Calculated properties

Lu2Te5O13 in P-1, #2; hybrid DFT (HSE06); calculated 1L band gap: 4.41 eV
BeS (beryllium monosulfide) in P-3m1, #164; hybrid DFT (HSE06); calculated 1L band gap: 4.83 eV
Zn(H2PO4)2·2H2O in P21/c; r2SCAN+rVV10; calculated 1L band gap: 5.68 eV
Pt3PdTe8 in C2/m, #12; hybrid DFT (HSE06); calculated 1L band gap: 0.60 eV
RhPd3Te8 in C2/m, #12; r2SCAN+rVV10; calculated 1L band gap: 0.00 eV
Ag2TeBr6 in R-3, #148; r2SCAN+rVV10; calculated 1L band gap: 2.28 eV; calculated minimum direct band gap of the monolayer: 2.32 eV; calculated SOC-included band gap E_g of the monolayer: 2.00 eV
Sr2TeAt2 in P-3m1, #164; hybrid DFT (HSE06); calculated 1L band gap: 3.51 eV
VCN2F in Cmcm, #63; r2SCAN+rVV10; calculated 1L band gap: 0.72 eV; calculated minimum direct band gap of the monolayer: 1.03 eV